DFT results

MgO [Ibam]; DFT-r2SCAN; lattice vibrational free energy at 50 K: 75 meV per atom; lattice vibrational free energy at 100 K: 75 meV per atom; lattice vibrational free energy at 200 K: 70 meV per atom; lattice vibrational free energy at 298 K: 59 meV per atom; lattice vibrational free energy at 600 K: -9 meV per atom; lattice vibrational free energy at 1000 K: -154 meV per atom
BrI [Cmcm, no. 63], started as Cmcm; HSE06+D3(BJ) (remark: doubtful: it includes the strain energy of another functional's geometry); heat of formation: -0.35 eV/atom; vs measured: BrI (Cmc21): formation enthalpy = -10.5 kJ/mol (298 K)
Mg2Ag9Ga [P4/mmm, no. 123]; DFT-r2SCAN; plasma energy ħω_p: 7.63 eV; √⟨v_F²⟩: 11.6 ×10⁵ m/s; λ × ρ0: 10.2 ×10⁻¹⁶ Ω m²; lowest free-carrier plasma energy: 7.42 eV; maximum plasma energy ħω_p: 7.74 eV; product of resistivity and electron mean free path along the most favourable axis: 9.82 ×10⁻¹⁶ Ω m²
MnFeGe2 [Cmmm, no. 65]; DFT-PBEsol; magnetic moment: 0.16 μB/atom
BaCaBi [P4/nmm]; r2SCAN+rVV10; magnetic moment: 0.33 μB/atom
Sc2O2Se [P-3m1]; DFT-r2SCAN; CBM effective mass: 0.77 m0
Na2Mn3Cl8 [R-3m, no. 166]; r2SCAN+U and HSE06; vibrational frequency with the highest IR intensity: 179 1/cm; intensity of the strongest IR band: 933 km/mol; summed IR intensity ΣI_IR: 2003 km/mol; highest longitudinal-optic (LO) polar mode frequency: 285 1/cm
Li3LaCe2S6 [C2/m, no. 12]; DFT-r2SCAN; electron occupation of the 3p subshell per sulfur atom: 4.8; centroid of the occupied S 3p PDOS (E_VBM = 0): -3.24 eV
Rb2HgF5 [P4/mmm, no. 123], on the lattice of Cs2HgF5; PET-MAD-S 1.6 (machine-learned potential) (remark: without LO-TO splitting); top zone-centre optical mode: 442 1/cm
NiIr2F8 [C2/m, no. 12]; r2SCAN+U; density-of-states mass of conduction electrons: 6.1 m0; electron effective density of states (Nc) at 300 K: 3.8e+20 per cm³; gap to the next-higher conduction band in the same spin channel: 0.34 eV; hole mass: 3.7 m0; hole DOS mass mdh: 9.4 m0; effective density of states in the valence band at 300 K: 7.2e+20 per cm³
YCuS2 [P3m1, no. 156]; DFT-r2SCAN; density-of-states mass of conduction electrons: 2.2 m0; electron effective density of states (Nc) at 300 K: 8.2e+19 per cm³; energy of the next conduction band above the lowest one: 2.15 eV; hole mass: 0.76 m0; hole DOS mass mdh: 1.3 m0; effective density of states in the valence band at 300 K: 3.7e+19 per cm³
HfZrPd2 [P4/mmm]; DFT-r2SCAN; principal component of the electric field gradient at the hafnium site: -0.06 ×10²¹ V/m²; asymmetry parameter of the electric field gradient at Hf: 0.00; magnitude of e²qQ/h at the Hf site: 5.06 MHz; frequency of the uppermost Hf NQR line: 1.08 MHz; principal component of the electric field gradient at the zirconium site: 0.15 ×10²¹ V/m²; asymmetry parameter of the electric field gradient at Zr: 0.00
Ta2TeSe2 [P2_1/m, no. 11]; DFT-r2SCAN; unscreened intraband plasma energy: 1.59 eV; minimum principal-axis bare plasma energy ħω_p,min: 1.04 eV; lowest bulk plasmon energy: 20.61 eV; absorptance averaged over the solar spectrum in the opaque limit: 61 %; VLT (10 nm film): 42 %; spectral width of the hyperbolic regime: 0.00 eV
Rb2PbHg2Se4 [C2/m]; r2SCAN+rVV10; me* along b: 0.19 m0; electron effective mass at 22° from the normal to the ab plane: 0.49 m0; electron effective mass along [10−1]: 1.0 m0
Sr2NiRuIn4 [Amm2, no. 38]; DFT-r2SCAN; principal component of the electric field gradient at the nickel site: 2.07 ×10²¹ V/m²; asymmetry parameter of the electric field gradient at Ni: 0.79; magnitude of e²qQ/h at the Ni site: 8.09 MHz; frequency of the uppermost Ni NQR line: 4.45 MHz; principal component of the electric field gradient at the ruthenium site: -4.16 ×10²¹ V/m²; asymmetry parameter of the electric field gradient at Ru: 0.64
GePb2Te3 [P-3m1], at 4 GPa; CAM-B3LYP; wavenumber of the lowest-lying optical phonon at the Brillouin zone centre (negative if imaginary): -85.91 1/cm